Simulation summary

Compound  Symmetry  System  Theory  Remark  Formation energy with Fermi level in mid gap [eV]
MgGa2Se2S2  R-3m  S vacancy, in the growth that favours it most  r2SCAN+rVV10 with HSE06 band edges  further charges may be stable  0.98
RuMg₂LiH₇  P6₃/mmc, no. 194  point defect V(Li), chemical potentials set by the host's decomposition products  r2SCAN with HSE06 band edges  -  1.73